Simulation summary

[PET-OMat-S (machine-learned potential)] monoclinic Fe₁₀TiHf (No. 12): unit cell volume = 297.4 Å³, number of formula units Z = 2
[DFT-r2SCAN] SrPt2Ge (R-3m): unit cell volume (hexagonal axes, Z = 3) = 264.4 Å³
[EAM (force field)] Ta5W2 (R-3m): volume of the conventional unit cell (hexagonal axes) = 363.6 Å³, number of atoms in the cell = 21
[DFT-r2SCAN] tetragonal YP₂O₆F (No. 122): unit cell volume = 622.0 Å³, number of formula units Z = 4
[DFT-PBEsol] rhombohedral MgLi₂C₂O₆ (No. 166): unit cell volume (hexagonal axes, Z = 3) = 330.0 Å³
[DFT (LDA)] Mo3As (Pm-3n): conventional cell volume (8 atoms) = 116.7 Å³, volume per atom = 14.59 Å³
[DFT-HSE06] orthorhombic Cr₂Nb₂TaN₅ (No. 44): cell volume V (Z = 2) = 198.7 Å³
[r2SCAN+rVV10] trigonal Nb₃YKCl₁₃ (No. 143): volume of the unit cell (Z = 1) = 447.7 Å³
[DFT-r2SCAN] MgTiSb2O6 (R3m): unit cell volume (hexagonal axes) = 399.3 Å³, number of formula units Z = 3, volume per atom = 13.31 Å³
[DFT-PBE] tetragonal Hf₂SrBaO₆ (No. 123): cell volume = 144.7 Å³, number of formula units Z = 1, volume per atom = 14.47 Å³
[DFT-r2SCAN] rhombohedral Cu₃Zr₆P₈ (No. 166): conventional cell volume (hexagonal axes) = 1786 Å³, number of atoms in the cell = 102
[GFN1-xTB (tight binding)] Ag2ZnI4 (Aem2): conventional cell volume (28 atoms) = 1003 Å³
[DFT-PBEsol] PbSi3 (C2/m): cell volume = 383.4 Å³, number of atoms in the cell = 16
[MACE-MPA-0+D3(BJ) (machine-learned potential)] orthorhombic ZrPb₂GeO₆ (No. 25): cell volume (10 atoms) = 140.8 Å³, volume per atom = 14.08 Å³
[DFT-PBEsol] tetragonal Al₄Cu₃Pt (No. 123): unit-cell volume (Z = 1) = 107.6 Å³
[MACE-MPA-0 (machine-learned potential)] tetragonal TaRbCs₂S₈ (No. 121): unit cell volume (24 atoms) = 734.5 Å³